Crystal  Space group  Method  Cell volume V (Z = 4) [Å³]  Volume per atom [Å³]
cubic ZrZn<sub>6</sub>  #225  DFT-PBEsol  497.5  17.77